When Th2Ga2Te (R-3m) is calculated with r2SCAN+rVV10, the Fermi-level density of states g(E_F) in the presence of SOC is 0.44 per eV per atom.
We ran r²SCAN on WVN (P2/m) and found that its formation enthalpy is -0.6 eV per atom.
We ran r²SCAN on CuMnVS4 (Imma) (at a temperature of 300 K) and found that its cutoff frequency for 50% of the phonon heat transport in 100 nm grains is 65 cm⁻¹ and its cutoff frequency for 90% of the phonon heat transport in 100 nm grains is 166 cm⁻¹.
When GaIn4P2As3 (Imm2) (+3% biaxial strain in the (001) plane) is calculated with PBEsol, the lowest zone-centre optic mode frequency (negative when imaginary) is 45.20 cm⁻¹.
When zinc-blende ZnS (F-43m) is calculated with AFQMC on cohesion (against r2SCAN+rVV10), the AFQMC correction to the cohesive energy is -0.14 eV per atom.
We ran TM on a neutral Si vacancy (V_{Si}) (site 2 of 3) in Ca2TaPt3Si4 (P-4m2) (40-atom simulation cell, with respect to the elemental phases) (remark: doubtful: it includes the strain energy of another functional's geometry) and found that its energy of formation is 1.8 eV.
We ran PET-OMATPES (a learned potential that was trained on r2SCAN), at its own relaxed structure and not DFT's on Li2SiO3 (Cmc21) and found that its formation enthalpy is -2.7 eV per atom. In the lab, it shows a formation enthalpy of -1649.5 kJ/mol (orthorhombic, 298.15 K).
When YIr3B2 (P6/mmm) is calculated with r²SCAN, the wavenumber of the most intense Raman band is 537 cm⁻¹.
When YbAgSe2 (P212121) is calculated with r2SCAN+rVV10, the cell volume per atom is 24 Å³ per atom.
We ran r2SCAN+rVV10 on La3CuGeSe7 (P63) and found that its mass-specific isochoric heat capacity at 298 K is 0.259 J/g·K.
When La2ScPd4Ga3 (P-4m2) is calculated with r²SCAN, the average QTAIM charge of La is 1.54 e, the average QTAIM charge of Sc is 1.47 e, the average QTAIM charge of Pd is -1.09 e and the average QTAIM charge of Ga is -0.06 e.
We ran r2SCAN+rVV10 on the VB2(10-11)/AlInAs2(100) [zincblende (110)] interface (remark: this method failed a lab check: work of separation) and found that its work of separation is 1.53 J/m².